Computed values

When tetragonal Cu3Ba2O4Cl2 (I4/mmm, #139) is calculated with r2SCAN+rVV10, the unit cell volume (22 atoms) is 416.2 Å³ and the volume per atom is 18.92 Å³.

When In2Te5(I) (Cc, #9) is calculated with rVV10, the cell volume (28 atoms) is 1008 Å³.

When trigonal WVSi2C4 (P3m1, #156) is calculated with BLYP, the unit-cell volume (Z = 1) is 94.52 Å³.

When monoclinic LiGeSiN3 (Cm, #8) is calculated with PET-OMAD-S (machine-learned potential), the unit cell volume (Z = 4) is 249.7 Å³.